When BaSr2CaZr2Ti2O12 (space group R3m) is calculated with r2SCAN+rVV10, the hole mass (harmonic mean over directions) is 1.386 m_e.

We ran HSE06 hybrid DFT on Be2CuGaSe4 (space group I-42m) and found that its hole mass (harmonic mean over directions) is 0.376 m_e.

When Ga2Bi2SeS (space group Cm) (1 + 1 superlattice) is calculated with MS0, the hole mass (harmonic mean over directions) is 0.182 m_e.

We ran rVV10 on ordered Hf0.2Zr0.8S2 (space group C2/m) and found that its hole mass (harmonic mean over directions) is 0.707 m_e, its shear modulus (Hill average) is 24.58 GPa, its Young's modulus (Hill average) is 60.97 GPa and its Poisson's ratio (Hill average) is 0.240.

We ran DFT-LDA on a sheet of S2Sn and found that its hole mass (harmonic mean over directions) is 0.450 m_e.

We ran r2SCAN+D3(BJ) on C10H6Ga2F4N4 (space group C2/m) (uniaxial [001] strain of -1.5%) (remark: doubtful) and found that its hole mass (harmonic mean over directions) is 2.227 m_e.

We ran DFT-LDA on HgMgS3Zn (space group Cm) and found that its hole mass (harmonic mean over directions) is 0.308 m_e.

When La3Li4O8Sb (space group I4mm) is calculated with GGA-PBEsol, the hole mass (harmonic mean over directions) is 0.192 m_e.

We ran GGA-PBEsol on AgCl6LiPb2 (space group R3) (remark: doubtful) and found that its hole mass (harmonic mean over directions) is 6.078 m_e.

We ran SG4 on B2BaO5Sr (space group P1) (remark: doubtful) and found that its hole mass (harmonic mean over directions) is 3.949 m_e.

When IrKSe2 (space group P-3m1) is calculated with mBJ, the hole mass (harmonic mean over directions) is 1.052 m_e.

We ran AM05 on ordered In0.2Al0.8P0.6Sb0.4 (space group R3m) and found that its hole mass (harmonic mean over directions) is 0.227 m_e.